DFT results

C₁₈H₂₀CuN₄O₆ (P-1, No. 2) by r2SCAN+rVV10 → elastic stiffness C11 34.2 GPa, elastic stiffness C12 12.0 GPa, elastic stiffness C13 20.5 GPa, elastic stiffness C22 10.8 GPa, elastic stiffness C23 12.5 GPa, elastic stiffness C33 33.4 GPa
PtSbSe (Pmn21) by DFT-r2SCAN → elastic stiffness C44 37.5 GPa, elastic stiffness C55 29.1 GPa, elastic stiffness C66 21.2 GPa
BaSr2 (Immm) by DFT-r2SCAN → elastic stiffness C44 11.5 GPa, elastic stiffness C55 1.3 GPa, elastic stiffness C66 10.4 GPa
nickel cobalt selenide (Ni₂CoSe₄) (C2/m, No. 12) by DFT-r2SCAN → elastic stiffness C11 119 GPa, elastic stiffness C12 50.8 GPa, elastic stiffness C13 53.1 GPa, elastic stiffness C22 157 GPa, elastic stiffness C23 63.6 GPa, elastic stiffness C33 159 GPa
SrZnV(PO4)2 (P-1) by r2SCAN+U → elastic stiffness C11 188 GPa, elastic stiffness C12 62.6 GPa, elastic stiffness C13 60.7 GPa, elastic stiffness C22 117 GPa, elastic stiffness C23 65.5 GPa, elastic stiffness C33 148 GPa
RbBa(NH₂)₃ (C2/c, No. 15) by DFT-r2SCAN → elastic stiffness C46 -2.0 GPa
C₁₆H₁₂Mn₃N₂O₁₆ (P-1, No. 2) by r2SCAN+rVV10 → elastic stiffness C24 4.4 GPa, elastic stiffness C25 1.5 GPa, elastic stiffness C26 11.7 GPa, elastic stiffness C34 -9.7 GPa, elastic stiffness C35 -3.1 GPa, elastic stiffness C36 8.4 GPa
ordered MgSe₀.₇₅S₀.₂₅ (Pm-3m, No. 221) by DFT-r2SCAN → elastic stiffness C11 130 GPa, elastic stiffness C12 38.5 GPa, elastic stiffness C44 50.9 GPa
Ba₂ZnB₆O₁₂ (P-1, No. 2) by DFT-r2SCAN → elastic stiffness C11 140 GPa, elastic stiffness C12 60.1 GPa, elastic stiffness C13 25.0 GPa, elastic stiffness C22 149 GPa, elastic stiffness C23 24.4 GPa, elastic stiffness C33 35.3 GPa
V6CrMn (Amm2) by DFT-r2SCAN → elastic stiffness C11 197 GPa, elastic stiffness C12 54.8 GPa, elastic stiffness C13 104 GPa, elastic stiffness C22 209 GPa, elastic stiffness C23 14.2 GPa, elastic stiffness C33 153 GPa
SbTeSe (C2/m) by r2SCAN+rVV10 → elastic stiffness C46 7.4 GPa